DFT results

- trigonal Mg₃Y₃Au₂Cu (P31m), neutral gold vacancy (V_Au), relative to the pure elements, supercell of 27 atoms: HSE (remark: doubtful: it includes the strain energy of another functional's geometry) E_form 2.46 eV